According to LDA, LiNiBC [P4/nmm] has a lowest zone-centre optic mode frequency (negative when imaginary) of -59.55 cm⁻¹.